compound  space group  theory  K_0 [GPa]  measured
barite (barium sulphate)  -  r2SCAN+rVV10  63  bulk modulus = 52.9 GPa (barite, single crystal, 298 K, Reuss value from single-crystal elastic constants)
Mn15O20Br6  Fm-3m  r2SCAN+U  129  -
ThAlGa3BaN6  P1  PBEsol  137  -
BiYTe  P4/nmm  r2SCAN+rVV10  63  -